Calculated properties

| Formula | Symmetry | Functional | Remark | Net magnetic moment [μB/formula unit] |
|---|---|---|---|---|
| ZrPd$_{3}$ | Pm-3m | DFT-r2SCAN | - | 0.00 |
| LTO La$_{2}$NiO$_{4}$ | - | DFT-HSE06 | - | 0.00 |
| YFe4B12 | Immm | DFT-r2SCAN | - | 0.00 |
| CeCoSiH | P4/nmm | DFT-r2SCAN | - | 0.03 |
| HfCu$_{2}$P$_{2}$ | P-3m1 | DFT-r2SCAN | - | 0.00 |
| rhombohedral lithium yttrium uranium selenide Li3Y3USe8 | R-3m | r2SCAN+rVV10 | - | 0.00 |
| (C$_{4}$H$_{4}$N$_{2}$)(Br$_{2}$) | C2/m | r2SCAN+D4 | - | 0.00 |
| Ba$_{2}$Bi$_{2}$Te$_{5}$ | P-3m1 | vdW-DF-cx | - | 0.00 |
| Co$_{4}$Pd$_{2}$Pt | Cmmm | DFT-r2SCAN | - | 8.7 |
| Co$_{4}$AlIn$_{2}$Ge | Pmmm | optB88-vdW | another spin order may be lower | 1.93 |
| DyPdGa$_{2}$ | Cmcm | DFT-r2SCAN | 4f moments left out | 0.00 |
| B1 CdSe | - | HSEsol | - | 0.00 |
| Ge$_{2}$Sb$_{2}$Te$_{2}$Se$_{3}$ | P-3m1 | vdW-DF3-opt2 | - | 0.00 |
| AgAlSiTe$_{4}$ | I-4 | r2SCAN+rVV10 | - | 0.00 |
| LaGaTeO$_{6}$ | P312 | r2SCANh | - | 0.00 |
| Mg$_{3}$Cu$_{2}$Al | Fd-3m | DFT-r2SCAN | - | 0.00 |
| K$_{2}$Na$_{3}$B$_{3}$ | P6/mmm | DFT-r2SCAN | - | 0.00 |
| AuScF$_{8}$ | C2/m | r2SCAN+rVV10 | - | 0.00 |
| Ba$_{2}$SrCoSe$_{6}$ | Fm-3m | DFT-PBEsol | another spin order may be lower | 0.72 |
| TiGeO$_{4}$ | I4$_{1}$md | DFT-r2SCAN | - | 0.00 |
| Ti3RhCo2 | P4/mmm | BLYP | - | 1.14 |
| Zr$_{10}$ON$_{10}$ | P3m1 | DFT-r2SCAN | - | 0.00 |
| MnV$_{2}$O$_{7}$ | C2/c | r2SCAN+U | - | 0.00 |
| Ni11Sb | P-3m1 | DFT-PBEsol | - | 4.53 |